Computed values

Al2MoO6 (P42/mnm), (100) surface, ending in 3 O over Al2Mo by r2SCAN meta-GGA → change in distance of the outermost O atoms from the slab midplane on relaxation 0.09 Å
La2N2Se (C2/c), at 600 K by r2SCAN meta-GGA → κL,a 1.6 W/(m·K), κL along b 1.6 W/(m·K), lattice part of the thermal conductivity along c 1.6 W/(m·K)
Y2W3O12 (C2/c) by r2SCAN0 → E_form -2.8 eV/atom [expt.: Y2W3O12 (Pbcn): formation enthalpy -4740 kJ/mol]
Lu3AlO6 (R-3) by r2SCAN meta-GGA → mean atoms-in-molecules (AIM) charge on Lu 2.18 e, mean atoms-in-molecules (AIM) charge on Al 2.59 e, mean atoms-in-molecules (AIM) charge on O -1.52 e
MoZnSr2O6 (I4/m), Tb atom occupying a Sr lattice site, in the growth that favours it most by r2SCAN with HSE06 band edges (remark: further charges may be stable) → E_f(q = +1, EF = E_VBM) -1.97 eV, E_f(q = 0, EF = E_VBM) 0.93 eV
AlW6Nb (R-3m) by DFT-LDA → N(E) within ~0.2 eV of EF 0.617 states/eV per atom
hafnium nitride bromide (HfNBr) (Pmmn) by r2SCAN+rVV10 → C44 12.2 GPa, C55 15.2 GPa, C66 87.1 GPa
RbFrH2 (P4/mmm) by r2SCAN+rVV10 → in-plane (ab) hole effective mass 0.53 m0, hole effective mass along the c axis 1.6 m0
Cr2Nb2TaN5 (Imm2), at 5 GPa by HSE06 hybrid DFT → theoretical band gap 0.0 eV
AgBi2TaTe2O10 (P-1), (1-10) surface by r2SCAN meta-GGA → surface formation energy 0.4 J/m2
HgCd2MgTe4 (Amm2) by PET-OMat-S+D3(BJ) (machine-learned potential) → average volume per atom 34 Å³/atom
lanthanum oxynitrate (LaO(NO3)) (Pcca) by r2SCAN+rVV10 → m*e (∥ layers) 7.5 m0, electron effective mass mn* (density of states) 13 m0, effective density of states at the conduction band edge at 300 K 1.2e+21 cm^-3, CB1–CB2 separation 0.00 eV, hole mass 3.3 m0, in-plane hole effective mass 3.9 m0
Cs2Pb3PoC2O6F2 (R3m) by PBE0 → theoretical smallest direct gap 3.09 eV, mass density 5.76 g cm⁻³
LiMnO5As (P-1) by r2SCAN+U → mean atoms-in-molecules (AIM) charge on Li 0.92 e, mean atoms-in-molecules (AIM) charge on Mn 2.07 e, mean atoms-in-molecules (AIM) charge on As 2.84 e, mean atoms-in-molecules (AIM) charge on O -1.17 e
La2PtSe (R-3m) by PET-OMat-S (machine-learned potential) → elastic modulus C44 19.19 GPa, Poisson's ratio (Voigt–Reuss–Hill average) 0.347, longitudinal sound speed in the polycrystalline material 3.314 km/s, polycrystalline shear wave velocity 1.604 km/s, Debye temperature from elastic constants 175.1 K
Cd2RbCsP2 (P4mm), -1.6% biaxial strain in the (001) plane by PET-MAD-S 1.6+D3(BJ) (machine-learned potential) → softest optical mode frequency at q = 0 (negative if unstable) 66.80 cm^-1